Calculated properties

Q: What does HSE06 give for Ti on Hf's site in monoclinic HfO2 (space group P21/c)?
A: The magnetic moment (q = +1) is 1 Bohr magnetons, the magnetic moment (q = 0) is 0 Bohr magnetons, the magnetic moment (q = -1) is 1 Bohr magnetons and the magnetic moment (q = -2) is 2 Bohr magnetons.

Q: What does r2SCAN with HSE06 band edges give for F_O in B-Ta2O5 (space group C2/c, monoclinic) (Wyckoff position 8f (0.11, 0.45, 0.97), at the chemical potential limit most favorable to the defect) (remark: further charges may be stable)?
A: The formation energy at the VBM for charge state +1 is -3.67 eV and the formation energy at the VBM for charge state 0 is 0.54 eV.